| formula | symmetry | theory | unit-cell volume (Z = 1) [Å³] |
|---|---|---|---|
| Si5Sn | P3m1 | PET-OMAD-S (machine-learned potential) | 132.9 |